DFT results

Ni2AgZn in P4/mmm, at 6 GPa by HISS -> lowest zone-center optical phonon frequency (negative if imaginary) 143.6 cm⁻¹
NaBa3TaS6 in R-3c, rhombohedral, 600 K by r2SCAN+rVV10 -> 100 × F_cubic/F_harmonic at classical thermal displacements 27, 100 × τ_4ph⁻¹/τ_total⁻¹ for heat-carrying modes 10, percent of lattice heat conduction due to interband phonon tunneling 27
Y3Ag5Al6 in Immm, orthorhombic by r2SCAN -> Drude plasma frequency 3.68 eV, rms band velocity at the Fermi level 4.93 ×10⁵ m/s, bulk resistivity × electron mean free path 19.5 ×10⁻¹⁶ Ω m², smallest intraband plasma frequency 2.48 eV, maximum plasma frequency 4.65 eV, product of bulk resistivity and mean free path (ρ_0λ) along the optimal axis 12.5 ×10⁻¹⁶ Ω m²
SrRhAsF in P4/nmm by r2SCAN -> ε_1 at 633 nm 9.3, imaginary dielectric function ε_2(633 nm) 3.6
V(SO4)2 in P1 by r2SCAN+U -> vanadium 3d occupation number per atom 2.9, occupied V 3d band center relative to the valence band maximum -3.55 eV, sulfur 3p occupation number per atom 1.2, occupied S 3p band center relative to the valence band maximum -6.73 eV, oxygen 2p occupation number per atom 4.8, occupied O 2p band center relative to the valence band maximum -3.61 eV
Cs2FeBrF6 in I4/mmm, tetragonal, uniaxial strain ε = +2.4% along [110] by PBEsol+DMFT -> maximum dynamically screened moment of a d shell in the paramagnetic state 4.793 Bohr magnetons, highest instantaneous on-site magnetic moment of the d electrons 4.812 Bohr magnetons
Ca11Al14O32 in C2, monoclinic by r2SCAN -> slope of E_g versus pressure 17.8 meV/GPa, calculated band-gap deformation potential dE_g/d ln V -1.74 eV, calculated derivative of the smallest direct gap with respect to ln V -1.81 eV, incompressibility K 97.9 GPa
Y2Ni4SnSi3 in Amm2, orthorhombic by PET-OMat-S (machine-learned potential) -> lowest zone-center optical phonon frequency (negative if imaginary) 92.46 cm⁻¹
Sr3Pd20Ge6 in Fm-3m, cubic by r2SCAN -> colour parameter L* 75, a* coordinate in CIELAB color space 7, CIELAB b* (+ yellow, − blue) 2, CIELAB chroma C* 7
YSc2Mg in P4/mmm by r2SCAN -> ρλ along the worst axis 51.7 ×10⁻¹⁶ Ω m²
TlH2PO3Se in Cm, monoclinic by r2SCAN shifted to the HSE06 gap -> direct-transition absorption onset at α = 1 × 10⁴ cm⁻¹ 3.92 eV, calculated energy difference ΔE (absorption onset minus band gap) 0.01 eV, direct-transition absorption onset at α = 10 × 10⁴ cm⁻¹ 4.31 eV, coefficient of direct absorption for 589 nm light 0.00 per μm, photovoltaic efficiency limit of a 0.5 μm film from direct optical transitions 0.1 %
Sc2InAlN4 in Cmmm, orthorhombic by r2SCAN -> polycrystalline transverse sound velocity 5.243 km s⁻¹, θ_D from elastic constants 776.3 K